{"formula": "L12 TiCo3", "case": "under biaxial strain of +2.4% in the (110) plane, other dimensions fixed", "xc": "r²SCAN", "remark": "doubtful", "lowest zone-centre optic mode frequency (negative when imaginary) [cm^-1]": 157.8}